First-principles data

formula  symmetry  method  elastic constant C11 [GPa]  elastic constant C12 [GPa]  elastic constant C13 [GPa]  elastic constant C22 [GPa]  elastic constant C23 [GPa]  elastic constant C33 [GPa]
uranium molybdenum carbide (UMoC₂)  Pnma  r2SCAN meta-GGA  435  119  192  393  159  473